DFT results

With r2SCAN+rVV10, we obtain for Sc7Pt2Te2 [Imm2] a shear modulus of elasticity of 39 GPa and a tensile modulus of 101 GPa.
Calculations on Rb4NaGeO3(NH)(NH2) [P-1] with r2SCAN yield a shear modulus of elasticity of 14 GPa and a tensile modulus of 35 GPa.
With r2SCAN+U, we obtain for Ba2Co(AsO4)2 [P-1] a shear modulus of elasticity of 25.7 GPa, a tensile modulus of 67.2 GPa, a Poisson's ratio σ of 0.31, a theoretical density of 4.74 g/cc, a bulk modulus of 55.0 GPa and an A^U of 1.2.
With r2SCAN, we obtain for CaLa2GaO [P4/mmm] a shear modulus of elasticity of 40.3 GPa, a tensile modulus of 101 GPa, a Poisson's ratio σ of 0.25, a theoretical density of 5.57 g/cc, a bulk modulus of 66.7 GPa and an A^U of 0.28.
With r2SCAN, we obtain for Zr2Pd3Cu [P4mm] a shear modulus of elasticity of 59 GPa and a tensile modulus of 158 GPa.
With r2SCAN, we obtain for CsGaTeS [Cc] a shear modulus of elasticity of 5 GPa and a tensile modulus of 14 GPa.
With r2SCAN, we obtain for VW [Cmmm] a shear modulus of elasticity of 81.0 GPa, a tensile modulus of 220 GPa, a Poisson's ratio σ of 0.36, a theoretical density of 13.4 g/cc, a bulk modulus of 256 GPa and an A^U of 0.37.
With r2SCAN, we obtain for FeRu2Ir9 [P4/mmm] a shear modulus of elasticity of 220 GPa, a tensile modulus of 544 GPa, a Poisson's ratio σ of 0.24, a theoretical density of 19.7 g/cc, a bulk modulus of 345 GPa and an A^U of 0.22.
Calculations on YCu4Al2 [I4/mmm] with r2SCAN yield a shear modulus of elasticity of 59 GPa and a tensile modulus of 153 GPa.
Calculations on Li3SbO3 [I-43m] with r2SCAN yield a shear modulus of elasticity of 50.7 GPa, a tensile modulus of 118 GPa, a Poisson's ratio σ of 0.17, a theoretical density of 4.01 g/cc, a bulk modulus of 58.9 GPa and an A^U of 0.07.
Calculations on V5Rh3 [P-4m2] with r2SCAN yield a shear modulus of elasticity of 90 GPa and a tensile modulus of 240 GPa.
With PBEsol, we obtain for LaPd2Ga [Pnma] a shear modulus of elasticity of 34 GPa and a tensile modulus of 92 GPa.
With r2SCAN, we obtain for Pt3Cu4Zn [Immm] a shear modulus of elasticity of 59 GPa and a tensile modulus of 161 GPa.
Calculations on Ba6Ge3B4N4 [Pm] with r2SCAN+rVV10 yield a shear modulus of elasticity of 27 GPa and a tensile modulus of 67 GPa.
Calculations on Y5In2O2 [Imma] with r2SCAN+rVV10 yield a shear modulus of elasticity of 36 GPa and a tensile modulus of 93 GPa.
Calculations on La3Ni3Si7 [Amm2] with r2SCAN yield a shear modulus of elasticity of 72.7 GPa, a tensile modulus of 180 GPa, a Poisson's ratio σ of 0.24, a theoretical density of 5.75 g/cc, a bulk modulus of 115 GPa and an A^U of 0.09.